Computed values

Formula; Symmetry; Theory; Result
Ge₄Se₉; Pca2₁, orthorhombic; r2SCAN+D4; volume of the conventional unit cell (52 atoms) 1545 Å³
Au₂BiScO₄; P-3m1, trigonal; AM05; volume of the conventional unit cell (Z = 1) 127.3 Å³
LiTiTe₂; P-3m1, trigonal; PBEsol; volume of the conventional unit cell (Z = 1) 89.16 Å³
W₂CuSn; Pm, monoclinic; r2SCAN; "volume of the conventional unit cell 1538 Å³; number of formula units Z 20; volume per atom 19.22 Å³"
PtZn₃; I4/mmm, tetragonal; PBEsol; "volume of the conventional unit cell 109.9 Å³; number of atoms in the cell 8; volume per atom 13.74 Å³"
CoSBr; Pmmn; rev-vdW-DF2; "volume of the conventional unit cell 117.0 Å³; number of formula units Z 2; volume per atom 19.50 Å³"
matlockite-type SrFBr; P4/nmm, tetragonal; r2SCAN; "volume of the conventional unit cell (6 atoms) 132.3 Å³; volume per atom 22.05 Å³"
Tl2Mg3(CN2)4; C2/m; r2SCAN+rVV10; volume of the conventional unit cell (Z = 2) 457.3 Å³
TlGaAlSb₃; P3m1, trigonal; PET-MAD-S 1.6 (machine-learned potential); volume of the conventional unit cell (Z = 1) 190.8 Å³
Cd₃HgS₃Se; P4/mmm, tetragonal; PBEsol; "volume of the conventional unit cell 164.8 Å³; number of atoms in the cell 8"
Li₁₂CrMoN₈; P-4m2, tetragonal; PET-OMat-S (machine-learned potential); volume of the conventional unit cell (22 atoms) 210.5 Å³
3C-GaP; -; PBEsol; volume of the conventional unit cell (8 atoms) 160.6 Å³